We ran r²SCAN on Fe₈Si in R3̄ and found that its total spin moment is 20.29 μB per formula unit. We ran r²SCAN on Zr3VCN3 in P4/mmm (remark: not the ground state) and found that its magnetic moment is 1.93 μB per formula unit.